Calculated properties

## Ca3As2P [P-62m], at 600 K
r2SCAN+rVV10 results
cubic forces at classical thermal displacements percent of harmonic: 29
four phonon percent of heat carrying phonons scattering: 9
tunnelling percent of conductivity: 10

## Ti5Si4 [Pnma], at 600 K
r2SCAN meta-GGA results
cubic forces at classical thermal displacements percent of harmonic: 18
four phonon percent of heat carrying phonons scattering: 5
tunnelling percent of conductivity: 10

## HoNaSe2 [R-3m, No. 166], 600 K
r2SCAN+rVV10 results
cubic forces at classical thermal displacements percent of harmonic: 29
four phonon percent of heat carrying phonons scattering: 18
tunnelling percent of conductivity: 9

## cordierite (Al4Mg2Si5O18), 600 K
r2SCAN meta-GGA results
cubic forces at classical thermal displacements percent of harmonic: 19
four phonon percent of heat carrying phonons scattering: 15
tunnelling percent of conductivity: 30

## Au3CsS2 [P-3m1, No. 164], 300 K
r2SCAN+rVV10 results
cubic forces at classical thermal displacements percent of harmonic: 23
four phonon percent of heat carrying phonons scattering: 27
tunnelling percent of conductivity: 11

## palladseite (Pd17Se15), 600 K
r2SCAN meta-GGA results
cubic forces at classical thermal displacements percent of harmonic: 29
four phonon percent of heat carrying phonons scattering: 21
tunnelling percent of conductivity: 42

## GaIn3P4 [P-43m, No. 215], 300 K
r2SCAN meta-GGA results
cubic forces at classical thermal displacements percent of harmonic: 17
four phonon percent of heat carrying phonons scattering: 26
tunnelling percent of conductivity: 0.00

## iron diarsenide [Pnnm, No. 58], 600 K
r2SCAN meta-GGA results
cubic forces at classical thermal displacements percent of harmonic: 17
four phonon percent of heat carrying phonons scattering: 11
tunnelling percent of conductivity: 1

## CrGaSe3 [Pnma, No. 62], 600 K
r2SCAN meta-GGA results
cubic forces at classical thermal displacements percent of harmonic: 24
four phonon percent of heat carrying phonons scattering: 10
tunnelling percent of conductivity: 3

## RbErO2 [R-3m], at 600 K
r2SCAN meta-GGA results
cubic forces at classical thermal displacements percent of harmonic: 26
four phonon percent of heat carrying phonons scattering: 21
tunnelling percent of conductivity: 6

## strontium lutetium oxide [Pnma, No. 62], 300 K
r2SCAN meta-GGA results
cubic forces at classical thermal displacements percent of harmonic: 15
four phonon percent of heat carrying phonons scattering: 5
tunnelling percent of conductivity: 6

## 1T-HfS2 [P-3m1], at 300 K
r2SCAN+rVV10 results
cubic forces at classical thermal displacements percent of harmonic: 17
four phonon percent of heat carrying phonons scattering: 6
tunnelling percent of conductivity: 1